Computed values

With PBEsol, we obtain for BaMgO2 (P3121) a relative total energy (P4/nmm phase taken as zero) of 24.50 meV per atom.
Calculations on delta-WC with HSE06 (remark: doubtful: it includes the strain energy of another functional's geometry) yield a relative total energy (P4/nmm phase taken as zero) of -506.9 meV per atom.